[HSE06 + spin-orbit coupling] YAlC [Cmcm]: Seebeck coefficient along c at zero doping and T = 300 K = -6 μV/K, Seebeck coefficient along c at zero doping and T = 600 K = -10 μV/K, Seebeck coefficient along c at zero doping and T = 900 K = -13 μV/K
[r²SCAN] ZrNi2Ir [Pmmn]: absolute value of eQV_zz/h at the nickel nucleus = 4.75 MHz, highest Ni NQR frequency = 2.39 MHz
[r2SCAN+rVV10] PmTbIn2Te4 [P2/m]: N(EF) with SOC = 0.03 per eV per atom
[r²SCAN] Nb5AlC2 [Immm]: heat of formation = -0.35 eV per atom
[r²SCAN] Sr2PaF11 [Ibam]: net magnetization = 0.00 μB/atom
[HSE] sodium carbide [Immm]: calculated smallest valence-to-conduction band separation at the same k-point = 4.81 eV, bandgap calculated with spin–orbit coupling (SOC) = 4.78 eV
[r²SCAN] Mo2Be3B2 [C2/m]: absolute value of eQV_zz/h at the boron nucleus = 0.326 MHz, highest B NQR frequency = 0.186 MHz
[r²SCAN] NbPt9Zn2 [P4/mmm]: Re εr at 633 nm wavelength = 5.2, dielectric loss factor ε″ at 633 nm wavelength = 45
[r2SCAN+U] Pb2MnO4 [P-421c]: separation of the two highest valence bands in the VBM spin channel = 0.02 eV
[HSE] CeAc2PaN4 [P2/m]: calculated E_gap = 0.00 eV
[HSE] aluminum vanadate [Pnc2], O-site Br (Br_O) (next to 2 Al and 1 V), 1 out of 16 (remark: doubtful: differences from other cells or methods may come from unequal k-meshes, smearings or other settings): largest local magnetic moment (spin contribution) = 0.787 μ_B
[HSE06 + spin-orbit coupling] CdSiAsP [Cc], electrons: maximum S²σ/τ at room temperature for abs(S) ≥ 100 μV/K = 2.6 ×10¹⁰ W/(m K² s), maximum S²σ/τ at 600 K for abs(S) ≥ 100 μV/K = 38 ×10¹⁰ W/(m K² s)